With DFT (r2SCAN), we obtain for amorphous Ni67Ca16P12W5 (remark: a learned potential made the glass) a DOS at the Fermi level of 0.74 per eV per atom and a γ_band of 2.0 ×10⁻⁴ k_B/K per atom.
Calculations on MgZnSeS (space group P3m1) with DFT (r2SCAN) yield a Cv (T = 50 K) of 26.4 J/(mol K), a Cv (T = 100 K) of 54.8 J/(mol K), a Cv (T = 200 K) of 82.4 J/(mol K), a Cv (T = 298 K) of 91.2 J/(mol K), a Cv (T = 600 K) of 97.6 J/(mol K) and a Cv (T = 1000 K) of 98.8 J/(mol K).
Calculations on orthorhombic Ba1 Cu1 Sb2 (space group Cmcm, orthorhombic) with r2SCAN+rVV10 yield a ΔE_hull of 12 meV per atom, a cohesive energy of 3.66 eV atom⁻¹, a DOS at the Fermi level of 0.28 per eV per atom, a Sommerfeld parameter γ from the bare DOS at EF of 2.64 mJ/(mol K²), a crystal density of 6.72 g/cm3 and an energy of formation including the spin-orbit interaction of -0.676 eV atom⁻¹.
Calculations on tetragonal Au7 Cu1 Ga2 Sb2 (space group I4/mmm, tetragonal) with DFT (r2SCAN) yield a ΔE_hull of 75 meV per atom, a cohesive energy of 3.25 eV atom⁻¹, a DOS at the Fermi level of 0.35 per eV per atom, a Sommerfeld parameter γ from the bare DOS at EF of 9.8 mJ/(mol K²), a crystal density of 12.22 g/cm3 and an energy of formation including the spin-orbit interaction of -0.044 eV atom⁻¹.